amorphous tin-selenium (15 at.% Sn and 85 at.% Se) / r2SCAN+rVV10 (remark: a learned potential made the glass) / vibrational entropy (300 K): 5.35 k_B per atom / ZPE: 24.0 meV per atom
Zr₂FeAu (space group Pmc2₁, no. 26) / PBEsol+DMFT / linear specific heat coefficient γ: 12.848 mJ/(mol K²)
CuP₂ (space group P2₁/c, no. 14) / DFT-r2SCAN / isochoric heat capacity C_V at T = 50 K: 13.5 J/(mol K) / isochoric heat capacity C_V at T = 100 K: 32.7 J/(mol K) / isochoric heat capacity C_V at T = 200 K: 54.9 J/(mol K) / isochoric heat capacity C_V at T = 298 K: 64.2 J/(mol K) / isochoric heat capacity C_V at T = 600 K: 72.0 J/(mol K) / isochoric heat capacity C_V at T = 1000 K: 73.8 J/(mol K) [measured: heat capacity 71.1 J/(mol K) (298 K)]
V2P (space group Pnma) / DFT-r2SCAN / isobaric heat capacity at 300 K: 66.3 J/(mol K) / specific heat capacity at 300 K: 0.499 J/g·K / electronic contribution to the heat capacity: 1.5 J/(mol K)